Calculated properties

| Compound | Symmetry | Method | Energy of formation [eV/atom] |
|---|---|---|---|
| RaSn₅Br₁₂ | C2/m | r2SCAN+rVV10 | -1.03 |
| barium pyrocarbonate | Pc | hybrid DFT (HSE06) | -1.95 |
| Y₅Mo₂O₁₂ | C2/m | r2SCAN+rVV10 | -3.40 |
| CsZnFe2Cl8 | C2/m | r2SCAN+U+rVV10 | -1.32 |
| Cu₃POSe₃ | Cm | DFT (r2SCAN) | -0.41 |
| C₄H₇InO₅ | Cmcm | r2SCAN+rVV10 | -0.84 |
| TlCr₅Se₈ | C2/m | BLYP | -0.56 |
| ZrMoS₄ | C2/m | rev-vdW-DF2 | -1.15 |